ZrMn₆GaPb₅ in P6̄m2 by HISS (remark: not the ground state) -> total magnetic moment 22.71 μB/formula unit